When trigonal MgPd2In2 (P-3m1, no. 164) is calculated with r2SCAN meta-GGA, the bare Drude plasma energy is 6.58 eV, the lowest unscreened intraband plasma energy over electric-field directions is 6.53 eV, the lowest-energy plasmon is 12.18 eV, the plasmonic FOM (−Re ε/Im ε) at 633 nm is 0.29, the total solar absorptance of an opaque surface is 35 % and the light transmittance τv of a 10 nm layer is 42 %.
We ran r2SCAN meta-GGA on orthorhombic Zr3RuB7 (Cmcm, no. 63) and found that its bare Drude plasma energy is 3.47 eV, its lowest unscreened intraband plasma energy over electric-field directions is 3.25 eV, its lowest-energy plasmon is 21.15 eV, its total solar absorptance of an opaque surface is 46 %, its light transmittance τv of a 10 nm layer is 25 % and its width of the photon-energy range with hyperbolic dispersion is 0.00 eV.
When Ta8CN7 (Fm-3m) is calculated with r2SCAN meta-GGA, the bare Drude plasma energy is 7.89 eV, the lowest-energy plasmon is 19.91 eV, the plasmonic FOM (−Re ε/Im ε) at 633 nm is 2.7, the total solar absorptance of an opaque surface is 12 %, the light transmittance τv of a 10 nm layer is 25 % and the avg. Im ε_inter for λ from 800 to 2500 nm is 72.
We ran r2SCAN meta-GGA on tetragonal BaAg6Sb2 (P4/mmm, no. 123) and found that its bare Drude plasma energy is 4.29 eV, its lowest-energy plasmon is 9.38 eV, its plasmonic FOM (−Re ε/Im ε) at 633 nm is 0.08, its total solar absorptance of an opaque surface is 47 % and its width of the photon-energy range with hyperbolic dispersion is 0.12 eV.
We ran r²SCAN+rVV10 on monoclinic Ta2PtSe4S2 (C2/m, no. 12) and found that its bare Drude plasma energy is 2.07 eV, its lowest unscreened intraband plasma energy over electric-field directions is 0.25 eV, its lowest-energy plasmon is 21.02 eV, its total solar absorptance of an opaque surface is 66 %, its light transmittance τv of a 10 nm layer is 45 % and its width of the photon-energy range with hyperbolic dispersion is 0.26 eV.
We ran r2SCAN meta-GGA on orthorhombic CaLaNi4In2 (Pmm2, no. 25) and found that its bare Drude plasma energy is 3.69 eV, its lowest unscreened intraband plasma energy over electric-field directions is 3.54 eV, its lowest-energy plasmon is 12.02 eV, its plasmonic FOM (−Re ε/Im ε) at 633 nm is 0.31, its total solar absorptance of an opaque surface is 39 % and its light transmittance τv of a 10 nm layer is 29 %.
When tetragonal LaIrIn4Ga (P4/mmm, no. 123) is calculated with r2SCAN meta-GGA, the bare Drude plasma energy is 4.87 eV, the lowest unscreened intraband plasma energy over electric-field directions is 4.24 eV, the lowest-energy plasmon is 12.54 eV, the plasmonic FOM (−Re ε/Im ε) at 633 nm is 0.19, the total solar absorptance of an opaque surface is 38 % and the light transmittance τv of a 10 nm layer is 22 %.
We ran r2SCAN meta-GGA on hexagonal SnNbSe2 (P-6m2, no. 187) and found that its bare Drude plasma energy is 3.93 eV, its lowest unscreened intraband plasma energy over electric-field directions is 2.03 eV, its lowest-energy plasmon is 19.17 eV, its total solar absorptance of an opaque surface is 51 %, its light transmittance τv of a 10 nm layer is 40 % and its width of the photon-energy range with hyperbolic dispersion is 0.25 eV.